Simulation summary

Calculations on Mn3Fe2Ni5 intermetallic (No. 123) with LDA (remark: another spin order may be lower) yield a total magnetic moment of 19.50 μB per formula unit.

Calculations on cesium copper vanadium selenide (Cs2CuVSe4) (No. 70) with PBE yield a net magnetic moment of 0.00 μB per formula unit.

Calculations on TcNbO4Cl4 (No. 38) with r2SCAN+rVV10 yield a total magnetic moment of 0.00 μB/formula unit.

With PBEsol, we obtain for yttrium gallium aluminum silicide (Y3GaAlSi4) (No. 156) a magnetic moment of 0.00 μB per formula unit.